Simulation summary

When LaMoO4Br (Pc) is calculated with r2SCAN+SOC, the spin-orbit-induced spin splitting in the valence band is 0.00 meV, the spin-orbit-induced spin splitting in the conduction band is 20 meV and the k-linear conduction-band spin-splitting coefficient is 0.12 eV Å.
We ran r2SCAN with HSE06 band edges on a magnesium-on-lanthanum substitution in Li5La5Si4N12 (P-4b2) (site 2d at 0 0.5 0.5, in the growth that favours it most) (remark: further charges may be stable) and found that its energy of defect formation with the Fermi level at the gap centre is 1.76 eV.
We ran r2SCAN+rVV10 on HgV2Te4 (C2/m) and found that its ρλ figure of merit along the worst transport axis is 112 ×10⁻¹⁶ Ω m².
We ran r2SCAN+rVV10 on Ba2IrGaN (P4/mmm) and found that its ε_2^inter(3 eV) is 6.7 and its ε_2^inter(5 eV) is 4.1.
When ScAs3O9 (Cc) is calculated with r2SCAN, the cell volume per atom is 14.8 Å³/atom.
We ran PBEsol on ZrCo4Cu (F-43m) (spins tetrahedral) and found that its net spin moment is 0.00 Bohr magnetons per atom.
We ran r2SCAN on Sc4CN (P2/m) and found that its average QTAIM charge of Sc is 1.16 e and its average QTAIM charge of C is -2.38 e.
We ran r2SCAN on PrRhIn (P-62m) and found that its formation energy from the elements is -0.77 eV atom⁻¹.
We ran mBJ on C8O4S2 (Pca21) and found that its electron band mass is 5.66 m_e.
When the (001) face of Mg2Sn2AsP3 (C2) (terminated by a half-occupied layer of As over Mg) is calculated with r2SCAN+rVV10, the γ_surf is 0.93 J m-2.
We ran HSE06 with spin-orbit coupling where it matters, at 300 K on BaCdAsF (P4/nmm) and found that its HSE06 hole DOS mass is 1.04 m_e.
We ran r2SCAN on SrPtTeO6 (P312) (-1.5% biaxial strain in the (0001) plane) (remark: without LO-TO splitting) and found that its maximum zone-center phonon frequency (no LO-TO splitting) is 683 cm⁻¹.
We ran r2SCAN on a substitutional Fe impurity (Ga or In site) at the In0.5Ga0.5As/InP(001) interface (1.43×10¹⁴ per cm²) and found that its dopant energy at the interface relative to that in bulk InP is -0.04 eV, its dopant energy at the interface relative to that in bulk In0.5Ga0.5As is -0.05 eV, its partitioning energy (bulk In0.5Ga0.5As minus bulk InP) is 0.01 eV and its band offset shift (In0.5Ga0.5As − InP) is -0.03 eV.
When Ti3Mn3O (Fd-3m) is calculated with r2SCAN, the theoretical density is 6.05 g/cm3, the E_coh is 4.70 eV atom⁻¹ and the density of states at the Fermi energy is 0.71 per eV per atom.
We ran r2SCAN+SOC on SrAg2Ge2 (I4/mmm) (remark: The undoped crystal's own electrons and holes change the coefficient by 10 μV/K or more up to 10²⁰ per cm³ at 300 K, up to 10²¹ at 600 K and up to 10²¹ at 900 K, and the second set's often at heavier doping and lower temperature too. Those values hang on the overlap, and on giving electrons and holes the same relaxation time. r2SCAN can close a real gap) and found that its Seebeck coefficient S_a of the undoped material at 300 K is -2 uV/K, its Seebeck coefficient S_a of the undoped material at 600 K is -3 uV/K, its Seebeck coefficient S_a of the undoped material at 900 K is -3 uV/K, its intrinsic Seebeck coefficient along the c axis at 300 K is 6 uV/K, its intrinsic Seebeck coefficient along the c axis at 600 K is 11 uV/K and its intrinsic Seebeck coefficient along the c axis at 900 K is 15 uV/K.
We ran r2SCAN+rVV10 with HSE06 band edges on rhombohedral BaTiO3(11-20) on tetragonal Dy2O2Te(103) (remark: 4f levels left out) and found that its valence band step from Dy2O2Te to BaTiO3 is -2.85 eV and its conduction band step from Dy2O2Te to BaTiO3 is -0.85 eV.
When rhombohedral B6P(01-12) on cubic ZnS(110) is calculated with r2SCAN+rVV10 with HSE06 band edges, the valence band step from ZnS to B6P is 0.77 eV and the conduction band step from ZnS to B6P is 0.56 eV.
When MoMn5 (F-43m) is calculated with r2SCAN, the D(E_F) is 0.75 per eV per atom.
When AgVAsO6 (C2/c) (at 600 K) is calculated with r2SCAN, the median velocity of phonons carrying heat along the best-conducting direction is 2.3 km s⁻¹ and the median τ_ph (heat carriers, highest-κ direction) is 4.5 ps.
We ran HSE06 on Ni5Cu (P-6m2) and found that its net spin moment is 0.73 Bohr magnetons per atom.
When AgGa14Al (P4/mmm) is calculated with r2SCAN, the distance between nearest gallium atoms is 2.88 Å, the Ag–Ga nearest-neighbor distance is 2.90 Å and the Ga–Al nearest-neighbor distance is 2.90 Å.
When La3P2O (Pnma) is calculated with r2SCAN, the ħω_p is 1.83 eV, the root-mean-square Fermi velocity is 2.00 ×10⁵ m/s, the bulk resistivity × electron mean free path is 31.3 ×10⁻¹⁶ Ω m², the ω_p,min is 1.17 eV, the ħω_p (max) is 2.69 eV and the electrical resistivity times electron mean free path (ρ·λ) for transport along the best axis is 15.4 ×10⁻¹⁶ Ω m².
When Mn4Ni15In (P4/mmm) is calculated with r2SCAN, the EFG tensor eigenvalue V_zz for In is 1.08 ×10²¹ V/m², the electric field gradient asymmetry η at the indium nucleus is 0.00, the abs(C_Q) for In is 20.1 MHz and the highest NQR transition frequency for In is 3.35 MHz.
We ran r2SCAN on Zr4C2O (C2/m) and found that its ρλ figure of merit along the worst transport axis is 32.4 ×10⁻¹⁶ Ω m².
We ran r2SCAN on the (010) face of Ba2Ru7O18 (P-1) (terminated by a half-occupied layer of RuO2 over O, from the bulk band edges) and found that its E_vac − E_CBM is 5.37 eV.
When Mo4Cr2Zn3C3 (C2/c) is calculated with r2SCAN, the calculated band gap is 0.00 eV.
We ran r2SCAN+rVV10 and r2SCAN on CdZnTeSe (R3m) and found that its mean LO phonon frequency ω_LO is 24 meV.
We ran r2SCAN on NiPt2 (Immm) and found that its formation energy from the elements is -0.07 eV atom⁻¹.
We ran r2SCAN+rVV10 on LaNdSe3 (Pnma) and found that its formation energy from the elements is -2.30 eV atom⁻¹.
When a bismuth-on-molybdenum substitution in W2MoS4Se2 (P-6m2) (1 in 4) is calculated with optB86b-vdW (remark: doubtful: it includes the strain energy of another functional's geometry), the substitution energy is 5.92 eV.
We ran r2SCAN on CdGaAsS (R3m) (remark: signs depend on the cell's orientation) and found that its linear electrooptic coefficient r33 (electronic only) is 3.44 pm/V, its linear electrooptic coefficient r22 (electronic only) is -2.50 pm/V, its linear electrooptic coefficient r51 (electronic only) is -1.51 pm/V and its linear electrooptic coefficient r13 (electronic only) is -1.35 pm/V.
We ran r2SCAN on RaAgSF (P4/nmm) (+1.5% uniaxial strain along [001]) and found that its hole conductivity effective mass (directional harmonic mean) is 0.823 m_e, its strain-induced change in total energy is 0.519 meV/atom and its longitudinal stress in uniaxial tension (+) or compression (−) is 0.600 GPa.